First-principles data

| crystal | space group | functional | result |
|---|---|---|---|
| Cs2La2CeO6 | C2/m | DFT-r2SCAN | electric field gradient (EFG) V_zz at cesium nuclei -15.9 ×10²¹ V/m²; η_Q(Cs) 0.00; Cs quadrupolar coupling magnitude 1.32 MHz; highest NQR transition frequency for Cs 0.283 MHz; electric field gradient (EFG) V_zz at lanthanum nuclei 24.6 ×10²¹ V/m²; η_Q(La) 0.06 |
| Zr3Rh4Ge4 | Immm | DFT-r2SCAN | electric field gradient (EFG) V_zz at rhodium nuclei 3.39 ×10²¹ V/m²; η_Q(Rh) 0.84 |
| K6HgBr8 | R-3 | r2SCAN+rVV10 | electric field gradient (EFG) V_zz at potassium nuclei -0.70 ×10²¹ V/m²; η_Q(K) 0.70; K quadrupolar coupling magnitude 1.02 MHz; highest NQR transition frequency for K 0.552 MHz |
| La2ZnMnO6 | C2/m | r2SCAN+U | electric field gradient (EFG) V_zz at lanthanum nuclei -9.89 ×10²¹ V/m²; η_Q(La) 0.75; La quadrupolar coupling magnitude 49.3 MHz; highest NQR transition frequency for La 9.92 MHz; electric field gradient (EFG) V_zz at zinc nuclei -0.54 ×10²¹ V/m²; η_Q(Zn) 0.69 |
| Na2ZnSi2O6 | Fdd2 | DFT-r2SCAN | electric field gradient (EFG) V_zz at sodium nuclei -1.13 ×10²¹ V/m²; η_Q(Na) 0.78; Na quadrupolar coupling magnitude 2.83 MHz; highest NQR transition frequency for Na 1.55 MHz; electric field gradient (EFG) V_zz at zinc nuclei 2.62 ×10²¹ V/m²; η_Q(Zn) 0.54 |
| Y2MgZrO6 | P21/c | DFT-r2SCAN | electric field gradient (EFG) V_zz at yttrium nuclei -9.15 ×10²¹ V/m²; η_Q(Y) 0.85; electric field gradient (EFG) V_zz at magnesium nuclei 0.97 ×10²¹ V/m²; η_Q(Mg) 0.22; Mg quadrupolar coupling magnitude 4.67 MHz; highest NQR transition frequency for Mg 1.39 MHz |
| Sc3CuSi3 | C2/m | DFT-r2SCAN | electric field gradient (EFG) V_zz at copper nuclei 1.51 ×10²¹ V/m²; η_Q(Cu) 0.40; Cu quadrupolar coupling magnitude 8.02 MHz; highest NQR transition frequency for Cu 4.12 MHz |
| YPd4Au | F-43m | DFT-r2SCAN | electric field gradient (EFG) V_zz at yttrium nuclei 0.00 ×10²¹ V/m²; electric field gradient (EFG) V_zz at palladium nuclei -3.53 ×10²¹ V/m²; η_Q(Pd) 0.00; Pd quadrupolar coupling magnitude 56.4 MHz; highest NQR transition frequency for Pd 16.9 MHz; electric field gradient (EFG) V_zz at gold nuclei 0.00 ×10²¹ V/m² |
| C18H13BrN2O2 | Pc | r2SCAN+rVV10 | electric field gradient (EFG) V_zz at bromine nuclei 72.4 ×10²¹ V/m²; η_Q(Br) 0.09; Br quadrupolar coupling magnitude 540 MHz; highest NQR transition frequency for Br 270 MHz |
| TlYCl4 | C2/c | r2SCAN+rVV10 | electric field gradient (EFG) V_zz at thallium nuclei -5.76 ×10²¹ V/m²; η_Q(Tl) 0.18; electric field gradient (EFG) V_zz at yttrium nuclei 4.04 ×10²¹ V/m²; η_Q(Y) 0.59 |
| La5SiBi2 | Pnma | r2SCAN+rVV10 | electric field gradient (EFG) V_zz at silicon nuclei 1.57 ×10²¹ V/m²; η_Q(Si) 0.22; electric field gradient (EFG) V_zz at bismuth nuclei -10.2 ×10²¹ V/m²; η_Q(Bi) 0.54; Bi quadrupolar coupling magnitude 104 MHz; highest NQR transition frequency for Bi 17.0 MHz |
| LaAu2Ge | P63/mmc | DFT-r2SCAN | electric field gradient (EFG) V_zz at lanthanum nuclei -0.62 ×10²¹ V/m²; η_Q(La) 0.00; La quadrupolar coupling magnitude 3.10 MHz; highest NQR transition frequency for La 0.665 MHz; electric field gradient (EFG) V_zz at germanium nuclei -7.96 ×10²¹ V/m²; η_Q(Ge) 0.00 |
| hexagonal lithium tetrahydroborate | - | DFT-r2SCAN | electric field gradient (EFG) V_zz at lithium nuclei 0.123 ×10²¹ V/m²; η_Q(Li) 0.00; Li quadrupolar coupling magnitude 0.119 MHz; highest NQR transition frequency for Li 0.059 MHz; electric field gradient (EFG) V_zz at boron nuclei 0.153 ×10²¹ V/m²; η_Q(B) 0.00 |
| CsGaSiO4 | P63 | DFT-r2SCAN | electric field gradient (EFG) V_zz at cesium nuclei -0.086 ×10²¹ V/m²; η_Q(Cs) 0.00; Cs quadrupolar coupling magnitude 0.0072 MHz; highest NQR transition frequency for Cs 0.0015 MHz; electric field gradient (EFG) V_zz at gallium nuclei 1.59 ×10²¹ V/m²; η_Q(Ga) 0.00 |
| Cd2(SeO3)F2 | Pnma | DFT-r2SCAN | electric field gradient (EFG) V_zz at cadmium nuclei 2.57 ×10²¹ V/m²; η_Q(Cd) 0.63; electric field gradient (EFG) V_zz at selenium nuclei -35.5 ×10²¹ V/m²; η_Q(Se) 0.04; electric field gradient (EFG) V_zz at fluorine nuclei -5.75 ×10²¹ V/m²; η_Q(F) 0.41 |
| SrIn2Sn | P21/m | DFT-r2SCAN | electric field gradient (EFG) V_zz at strontium nuclei 1.75 ×10²¹ V/m²; η_Q(Sr) 0.27; Sr quadrupolar coupling magnitude 12.9 MHz; highest NQR transition frequency for Sr 2.13 MHz; electric field gradient (EFG) V_zz at tin nuclei 3.34 ×10²¹ V/m²; η_Q(Sn) 0.43 |
| C9H12ClN3O3Zn | P-1 | r2SCAN+rVV10 | electric field gradient (EFG) V_zz at zinc nuclei -2.89 ×10²¹ V/m²; η_Q(Zn) 0.82; Zn quadrupolar coupling magnitude 8.52 MHz; highest NQR transition frequency for Zn 2.32 MHz; electric field gradient (EFG) V_zz at chlorine nuclei 9.04 ×10²¹ V/m²; η_Q(Cl) 0.41 |
| HfTi2Ru | Immm | DFT-r2SCAN | electric field gradient (EFG) V_zz at hafnium nuclei -15.1 ×10²¹ V/m²; η_Q(Hf) 0.50; Hf quadrupolar coupling magnitude 1231 MHz; highest NQR transition frequency for Hf 257 MHz; electric field gradient (EFG) V_zz at titanium nuclei 2.67 ×10²¹ V/m²; η_Q(Ti) 0.19 |
| La2YAlC | P4/mmm | DFT-r2SCAN | electric field gradient (EFG) V_zz at lanthanum nuclei -30.7 ×10²¹ V/m²; η_Q(La) 0.12; La quadrupolar coupling magnitude 153 MHz; highest NQR transition frequency for La 32.7 MHz; electric field gradient (EFG) V_zz at yttrium nuclei -24.7 ×10²¹ V/m²; η_Q(Y) 0.00 |
| SrMgZn2 | P63/mmc | DFT-r2SCAN | electric field gradient (EFG) V_zz at strontium nuclei -4.72 ×10²¹ V/m²; η_Q(Sr) 0.00; Sr quadrupolar coupling magnitude 34.8 MHz; highest NQR transition frequency for Sr 5.80 MHz; electric field gradient (EFG) V_zz at magnesium nuclei 2.05 ×10²¹ V/m²; η_Q(Mg) 0.00 |
| Al2CO (aluminum monoxycarbide) | Pna21 | DFT-r2SCAN | electric field gradient (EFG) V_zz at carbon nuclei -0.40 ×10²¹ V/m²; η_Q(C) 0.22; electric field gradient (EFG) V_zz at oxygen nuclei 0.58 ×10²¹ V/m²; η_Q(O) 0.39; O quadrupolar coupling magnitude 0.360 MHz; highest NQR transition frequency for O 0.105 MHz |
| Na2Cu(SeO4)2 | P-1 | r2SCAN+U | electric field gradient (EFG) V_zz at sodium nuclei 0.83 ×10²¹ V/m²; η_Q(Na) 0.72; Na quadrupolar coupling magnitude 2.10 MHz; highest NQR transition frequency for Na 1.14 MHz; electric field gradient (EFG) V_zz at copper nuclei -11.0 ×10²¹ V/m²; η_Q(Cu) 0.09 |
| TiIr3Al2 | P4/mmm | DFT-r2SCAN | electric field gradient (EFG) V_zz at titanium nuclei -0.77 ×10²¹ V/m²; η_Q(Ti) 0.00; Ti quadrupolar coupling magnitude 4.60 MHz; highest NQR transition frequency for Ti 0.986 MHz; electric field gradient (EFG) V_zz at aluminum nuclei -0.27 ×10²¹ V/m²; η_Q(Al) 0.00 |
| YCu2Zn3 | P6/mmm | DFT-r2SCAN | electric field gradient (EFG) V_zz at yttrium nuclei 3.69 ×10²¹ V/m²; η_Q(Y) 0.00; electric field gradient (EFG) V_zz at copper nuclei -2.11 ×10²¹ V/m²; η_Q(Cu) 0.00; Cu quadrupolar coupling magnitude 11.2 MHz; highest NQR transition frequency for Cu 5.62 MHz |